Na2HgSnSSe3 (space group Cm) by DFT (PBEsol) -> cell volume V (Z = 2) 426.7 Å³
YMoN3 (space group P21/m) by DFT (r2SCAN) -> cell volume V (10 atoms) 153.5 Å³, volume per atom 15.35 Å³
HfTiIr2Au2Ga2 (space group P-4m2, tetragonal) by hybrid DFT (HSE06) -> cell volume V 127.6 Å³, number of formula units Z 1
Ca6PtP2 (space group P-62m, hexagonal) by r2SCAN+rVV10 -> cell volume V 227.3 Å³, number of formula units Z 1
alpha-Mg3Bi2 (space group P-3m1) by PET-OMAD-S (machine-learned potential) -> cell volume V 137.8 Å³, number of formula units Z 1
Cr6C2N (space group P-31m, trigonal) by DFT (r2SCAN) -> cell volume V (Z = 1) 92.34 Å³
TlBaClF4 (space group C2/m) by DFT (r2SCAN) -> cell volume V (Z = 4) 689.1 Å³, volume per atom 24.61 Å³
PbSnS2 (space group Amm2, orthorhombic) by rVV10 -> cell volume V (Z = 2) 208.9 Å³
NaGeP (space group P6_3mc, hexagonal) by r2SCAN+rVV10 -> cell volume V 127.9 Å³, number of atoms in the cell 6
Lu2Hf5N8 (space group I4/mmm) by DFT (r2SCAN) -> cell volume V 378.0 Å³, number of atoms in the cell 30
GaBP2 (space group P3m1, trigonal) by DFT (r2SCAN) -> cell volume V 63.04 Å³, number of formula units Z 1
Ce2SbON (space group P42/mmc) by DFT (r2SCAN) -> cell volume V 201.0 Å³, number of atoms in the cell 10
InAl2B2BiSb4 (space group Imm2, orthorhombic) by DFT (r2SCAN) -> cell volume V (Z = 2) 516.1 Å³
CaTi3N4 (space group R-3m, rhombohedral) by DFT (r2SCAN) -> cell volume V (hexagonal axes, Z = 3) 250.1 Å³, volume per atom 10.42 Å³
AuCu2I3 (space group P3m1, trigonal) by DFT (PBEsol) -> cell volume V (12 atoms) 337.5 Å³, volume per atom 28.12 Å³
KCr4O8 (space group I4/m, tetragonal) by DFT (PBEsol) -> cell volume V (26 atoms) 274.6 Å³
GeSiO4 (space group I41md) by hybrid DFT (HSE06) -> cell volume V (24 atoms) 204.2 Å³
Cd2HgSSe2 (space group I-4m2, tetragonal) by Stillinger-Weber (force field) -> cell volume V (Z = 2) 322.3 Å³
LaFe6Al6 (space group Immm, orthorhombic) by DFT (r2SCAN) -> cell volume V 384.3 Å³, number of formula units Z 2
NdTcB2O8 (space group P-1) by r2SCAN+rVV10 -> cell volume V 661.9 Å³, number of atoms in the cell 48
Ca2PI (space group R-3m, rhombohedral) by r2SCAN+rVV10 -> cell volume V (hexagonal axes) 350.8 Å³, number of formula units Z 3
Se3S (space group P1) by HSE06+D3 -> cell volume V 123.1 Å³, number of formula units Z 1, volume per atom 30.77 Å³
CsTlF2 (space group C2/m) by DFT (r2SCAN) -> cell volume V 400.5 Å³, number of atoms in the cell 16
MoCo3Al2 (space group P4/mmm, tetragonal) by DFT (r2SCAN) -> cell volume V 70.19 Å³, number of atoms in the cell 6, volume per atom 11.70 Å³